Calculated properties

We ran PET-OMat-S (machine-learned potential) on LiGeP [R3m] and found that its E_f is -0.35 eV atom⁻¹.
When Al₂Pd₅Ti [I4/mmm] is calculated with r²SCAN, the Ti 3d PDOS at EF (states/eV/Ti atom) is 0.84, the Pd 4d PDOS at EF (states/eV/Pd atom) is 0.18 and the Al 3p PDOS at EF (states/eV/Al atom) is 0.34.
We ran PBEsol+SOC on RuSrBa₂O₆ [I4/m] (-1.5% biaxial strain in the (001) plane) (remark: not the ground state) and found that its magnetization M is 0.20 Bohr magnetons per atom.
When Ir₄YCa [F4̄3m] is calculated with r²SCAN, the R at λ = 450 nm is 70 %, the R at λ = 550 nm is 72 %, the R at λ = 633 nm is 71 % and the R at λ = 650 nm is 72 %.
When Al2CS [P-4m2] is calculated with rMGGAC, the hole effective mass mh* harmonically averaged over directions is 0.532 m_0.
We ran r²SCAN on MgLaGe₂ [Pnma] and found that its CIE 1976 lightness is 74, its a* value is 2, its CIELAB b* is -4 and its C* is 5.
When Nb3Os on InGaAs2(110) is calculated with r2SCAN with HSE06 band edges (remark: this method failed its lab check), the hole barrier height is 0.55 eV.
We ran r²SCAN on Ba2Cu2Sn [C2/c] and found that its theoretical band gap is 0.00 eV.
When Ni3As2Se2 [C2/m] is calculated with r²SCAN, the plasma energy is 4.19 eV, the √⟨v_F²⟩ is 4.37 ×10⁵ m/s, the figure of merit ρ0λ is 13.4 ×10⁻¹⁶ Ω m², the ωp,min is 3.14 eV, the highest plasma frequency ωp in any direction is 4.86 eV and the ρ0λ along the best axis is 10.4 ×10⁻¹⁶ Ω m².
We ran r²SCAN on Ba2MgGa4Sn3 [P-4m2] and found that its ρλ product along the least favorable axis is 193 ×10⁻¹⁶ Ω m².
When Au₄Rh₂La₃ [C2/m] is calculated with r²SCAN, the real permittivity ε′ at 633 nm is 1.1 and the ε2 at 633 nm is 18.
When a sheet of ZrBrCl [P21/m] (2 layers) is calculated with mBEEF, the E_vac − E_CBM is 4.20 eV.